DFT results

With r²SCAN, we obtain for Ir4Fe3TaSb4 (space group P-43m, no. 215) a calculated bandgap energy of 0.0 eV.
With r²SCAN, we obtain for MnRhAu2 (space group I-4m2) a heat of formation of -0.2 eV atom⁻¹.
Calculations on PbCu2(SeO3)3 (space group P-1) with r2SCAN shifted to the HSE06 gap yield a n∞ of 1.97, a high-frequency dielectric constant ε∞ of 3.89, a n(589 nm) of 2.03, a Δn (long-wavelength limit) of 0.104, a 589 nm birefringence of 0.116 and an Abbe number Vd of 23.
With r2SCAN+rVV10, we obtain for Ca2NaSbCl8 (space group P2/m, no. 10) an energy above the convex hull of 42 meV atom⁻¹, an E_coh of 3.66 eV atom⁻¹, a density of 2.60 g/cm^3 and an energy of formation including the spin-orbit interaction of -2.083 eV atom⁻¹.
With r²SCAN, we obtain for PuPb2AgO6 (space group R3, no. 146) a heat of formation of -1.6 eV atom⁻¹.
With SevenNet-l3i5 (machine-learned potential), we obtain for ZrAu3NaTe4 (space group Ima2, no. 46) an average volume per atom of 32 Å3/atom.
Calculations on AgFe2I2Br6 (space group P-1) with HSE yield a magnitude of the largest Fe magnetic moment within atomic spheres of 3.89 Bohr magnetons and a magnitude of the largest Br magnetic moment within atomic spheres of 0.16 Bohr magnetons.
Calculations on Ti3TlC (space group Pm-3m) with r²SCAN yield a magnetization M of 0.0 μB/atom.
With r²SCAN, we obtain for LaHfPt2Al (space group I-4m2) a shear modulus G of 27.2 GPa, a Young's modulus of 76.2 GPa, a Poisson's ratio (μ) of 0.40, a density of 11.5 g/cm^3, a bulk modulus under hydrostatic loading of 126 GPa and a universal anisotropy factor AU of 0.51.
Calculations on PuSe2Cl4 (space group P-1, no. 2) with r2SCAN+rVV10 yield a μ_Pu of 4.21 Bohr magnetons.
Calculations on Re2Rb3O8 (space group R-3m, no. 166) with r²SCAN yield a magnetization M of 0.1 μB/atom.
With r²SCAN, we obtain for In3AuAgPtY3 (space group P-6, no. 174) an intensity reflection coefficient at 450 nm of 46 %, an intensity reflection coefficient at 550 nm of 54 %, an intensity reflection coefficient at 633 nm of 59 % and an intensity reflection coefficient at 650 nm of 59 %.
With HSE, we obtain for CuMn3Cr2(PO4)6 (space group P1) a magnitude of the largest Mn magnetic moment within atomic spheres of 3.25 Bohr magnetons, a magnitude of the largest Cr magnetic moment within atomic spheres of 2.51 Bohr magnetons, a magnitude of the largest Cu magnetic moment within atomic spheres of 1.15 Bohr magnetons and a magnitude of the largest O magnetic moment within atomic spheres of 0.10 Bohr magnetons.
Calculations on CoSb2S2O4F12 (space group P-1, no. 2) with r2SCAN+U+rVV10 shifted to the HSE06 gap yield a refractive index at 589 nm at 44° to the c axis of 1.51, a refractive index at 589 nm in a direction 43° from the b axis of 1.54 and a n (λ = 589 nm, E at 47° to a) of 1.66.
Calculations on GaAsSb (37.5% Sb)/GaAsSb (25% Sb), pseudomorphic on In0.4375Al0.5625As(001) with HSE06 + SOC yield a conduction band step from GaAs0.625Sb0.375 to GaAs0.75Sb0.25 of -0.091 eV, a valence band step from GaAs0.75Sb0.25 to GaAs0.625Sb0.375 of 0.063 eV, a calculated band gap of GaAs0.625Sb0.375 of 0.709 eV and a calculated band gap of GaAs0.75Sb0.25 of 0.682 eV.
Calculations on Cm2O2(CO3) (space group Cmcm, no. 63) with r2SCAN shifted to the HSE06 gap yield an index of refraction along a at a wavelength of 589 nm of 1.91, an index of refraction for b-polarized light (589 nm) of 1.99 and a refractive index along the c axis at 589 nm of 1.98.
With r2SCAN+rVV10, we obtain for Sn2Ca5As6 (space group Pbam, no. 55) a nearest-neighbour Sn–As distance of 2.58 Å and a nearest-neighbour Ca–As distance of 2.99 Å.
With rVV10, we obtain for SrS2O6 (space group R3, no. 146) an average volume per atom of 19 Å3/atom.
Calculations on Sn4AuAg (space group P2/m, no. 10) with r²SCAN yield an intensity reflection coefficient at 450 nm of 72 %, an intensity reflection coefficient at 550 nm of 79 %, an intensity reflection coefficient at 633 nm of 82 % and an intensity reflection coefficient at 650 nm of 82 %.
With r²SCAN, we obtain for alpha-Hf2O9P2 a maximum polar-mode LO frequency ωLO of 1264 cm-1.
Calculations on Pb3SnS2Se2 (space group Cmmm) (at 2 GPa) with DFT-LDA (remark: without LO-TO splitting) yield an ω_max(Γ) of 227 cm-1.
Calculations on Ag2Ba3As4 (space group C2/m, no. 12) with r2SCAN+rVV10 yield a heat of formation of -0.9 eV atom⁻¹.
Calculations on Lu2O2(SO4) (space group C2/c) with r²SCAN yield a Bader volume averaged over Lu sites of 11.9 Å3, a Bader volume averaged over S sites of 3.2 Å3 and a Bader volume averaged over O sites of 12.3 Å3.
Calculations on Ba3B10O17Br2 (space group C2/c) with r²SCAN yield a nearest-neighbour B–O distance of 1.35 Å, a nearest-neighbour Ba–O distance of 2.67 Å and a nearest-neighbour Ba–Br distance of 3.25 Å.